CaZnOSe in P63mc | r²SCAN (remark: signs depend on the cell's orientation) | ions' part of the Pockels coefficient (r33): 1.53 pm/V | ions' part of the Pockels coefficient (r51): 0.58 pm/V | ions' part of the Pockels coefficient (r13): 0.54 pm/V
Tl5GaCl8 in F-43m | HSE | calculated least direct gap: 4.33 eV | calculated band gap with spin-orbit coupling: 4.08 eV | calculated least direct gap with spin-orbit coupling: 4.19 eV
C22H28N2O2S2 in C2 | r2SCAN+rVV10 | elastic constant (C46): 0.5 GPa
LiEu3SiO4Cl3 in Pmna | r²SCAN | gap slope with pressure: 36.4 meV/GPa | calculated gap slope with log volume: -1.76 eV | calculated least direct gap slope with log volume: -1.70 eV | log moment slope with log volume: 0.01 | hydrostatic bulk modulus: 48.3 GPa
RbZnScBr6 in P312 | GGA-PBEsol | lowest optical phonon at the zone centre (negative if imaginary): 40.64 cm⁻¹ | mean electronic relative permittivity: 3.423 | long-wavelength refractive index (mean over directions): 1.850 | birefringence (extraordinary less ordinary index): -0.223
MgHgTe2 in Pmn21 | r2SCAN+rVV10 | hole mass (along a): 0.18 m_e | hole mass (along c): 0.85 m_e | hole mass (along b): 21 m_e
GaAlNBi in Pmn21, on the lattice of GaAlNSb | rev-vdW-DF2 | calculated band gap: 0.00 eV
YCoGa3Ge in I4mm | r2SCAN+DMFT at 600 K with a fixed double counting | magnetic ions' share of the states at the poorer edge of the gap by DMFT, taken as 0 if there is no gap or a wide band sets it: 0.00 %
scheelite-type NaTcO4 in I41/a | r²SCAN | rms displacement at 298 K (Na, c): 0.148 Å | rms displacement at 298 K (Na, perpendicular to c): 0.153 Å | rms displacement at 298 K (Tc, c): 0.117 Å | rms displacement at 298 K (Tc, perpendicular to c): 0.106 Å | rms displacement at 298 K (O, c): 0.141 Å | rms displacement at 298 K (O, perpendicular to c): 0.132 Å
Cs2MoF5 in P4/mmm, neutral Cs self-interstitial, 32 atoms per supercell | TM (remark: doubtful) | net spin moment of the cell: 0.004 μB | largest spin moment on one atom: 2.291 μB
C24H12Cl4N4O2S8 in P-1 | r2SCAN+rVV10 | field gradient Vzz (O): -14.3 ×10²¹ V/m² | field gradient's asymmetry (O): 0.52 | quadrupole coupling size (O): 8.84 MHz | highest NQR line (O): 2.53 MHz
La2Zn3Ge in Pmm2 | r²SCAN | resistivity times mean free path along worst axis: 28.3 ×10⁻¹⁶ Ω m² | spin polarisation of current: 5 %